Calculations on Rb2SnCl6 (Fm-3m) with AFQMC on cohesion (against r²SCAN+rVV10) yield a change in cohesive energy on going from DFT to auxiliary-field QMC of -0.03 eV per atom. Calculations on F₇Li₄Sc (No. 216) with AFQMC on cohesion (against r²SCAN) yield a change in cohesive energy on going from DFT to auxiliary-field QMC of 0.05 eV per atom. Calculations on CuGaSe₄Sn (No. 82) with AFQMC on cohesion (against r²SCAN+rVV10) yield a change in cohesive energy on going from DFT to auxiliary-field QMC of -0.12 eV per atom.